{"formula": "TlBa3I2", "sg": "Immm", "xc": "r2SCAN+rVV10", "ρλ along the worst axis [×10⁻¹⁶ Ω m²]": 116}
{"formula": "La3In7", "sg": "Cmmm", "xc": "r2SCAN", "ρλ along the worst axis [×10⁻¹⁶ Ω m²]": 32.2}
{"formula": "MgPtTe2", "sg": "Immm", "xc": "r2SCAN+rVV10", "ρλ along the worst axis [×10⁻¹⁶ Ω m²]": 183}
{"formula": "Y2Zn2Te", "sg": "P-6m2", "xc": "r2SCAN", "ρλ along the worst axis [×10⁻¹⁶ Ω m²]": 41.0}
{"formula": "GdPtSn", "sg": "P-62m", "xc": "r2SCAN", "ρλ along the worst axis [×10⁻¹⁶ Ω m²]": 60.2, "transport spin polarisation [%]": -3}
{"formula": "Zr4V2In3C3", "sg": "C2/c", "xc": "r2SCAN", "ρλ along the worst axis [×10⁻¹⁶ Ω m²]": 46.0}
{"formula": "Sr2PtAg", "sg": "P21/m", "xc": "r2SCAN", "ρλ along the worst axis [×10⁻¹⁶ Ω m²]": 36.9}
{"formula": "La3Ag4Sn4", "sg": "Immm", "xc": "r2SCAN", "ρλ along the worst axis [×10⁻¹⁶ Ω m²]": 58.2}
{"formula": "RuRh4In5", "sg": "P4/mmm", "xc": "r2SCAN", "ρλ along the worst axis [×10⁻¹⁶ Ω m²]": 26.6}
{"formula": "YPdAl11", "sg": "C2/m", "xc": "r2SCAN", "ρλ along the worst axis [×10⁻¹⁶ Ω m²]": 15.9}
{"formula": "TiPdZn", "sg": "P-3m1", "xc": "r2SCAN", "ρλ along the worst axis [×10⁻¹⁶ Ω m²]": 25.8}
{"formula": "TiTa6Mo2", "sg": "C2/m", "xc": "r2SCAN", "ρλ along the worst axis [×10⁻¹⁶ Ω m²]": 14.5}
{"formula": "SrSn2", "sg": "R-3m", "xc": "r2SCAN", "ρλ along the worst axis [×10⁻¹⁶ Ω m²]": 136}
{"formula": "Zr4CoNiAs2", "sg": "Pm", "xc": "r2SCAN", "ρλ along the worst axis [×10⁻¹⁶ Ω m²]": 39.5}
{"formula": "YAgAl", "sg": "C2/m", "xc": "r2SCAN", "ρλ along the worst axis [×10⁻¹⁶ Ω m²]": 26.7}
{"formula": "Ca2Cu", "sg": "Pnma", "xc": "r2SCAN+rVV10", "ρλ along the worst axis [×10⁻¹⁶ Ω m²]": 22.0}
{"formula": "La5Ir2In", "sg": "I4/mcm", "xc": "r2SCAN", "ρλ along the worst axis [×10⁻¹⁶ Ω m²]": 36.2, "transport spin polarisation [%]": 4}
{"formula": "La6CoNiAg2", "sg": "R-3", "xc": "r2SCAN", "ρλ along the worst axis [×10⁻¹⁶ Ω m²]": 27.8}
{"formula": "Ba2RhAg", "sg": "P21/m", "xc": "r2SCAN", "ρλ along the worst axis [×10⁻¹⁶ Ω m²]": 107}
{"formula": "Ca4Au3Al", "sg": "Pmm2", "xc": "r2SCAN", "ρλ along the worst axis [×10⁻¹⁶ Ω m²]": 29.8}
{"formula": "Y3In5", "sg": "Cmcm", "xc": "r2SCAN", "ρλ along the worst axis [×10⁻¹⁶ Ω m²]": 30.7}
{"formula": "MgCo3Ru3P4", "sg": "P-6m2", "xc": "r2SCAN", "ρλ along the worst axis [×10⁻¹⁶ Ω m²]": 21.9}
{"formula": "EuPd2Cu3", "sg": "P6/mmm", "xc": "r2SCAN", "ρλ along the worst axis [×10⁻¹⁶ Ω m²]": 14.6, "transport spin polarisation [%]": -33}
{"formula": "CaLa2Si2", "sg": "P4/mbm", "xc": "r2SCAN", "ρλ along the worst axis [×10⁻¹⁶ Ω m²]": 44.2}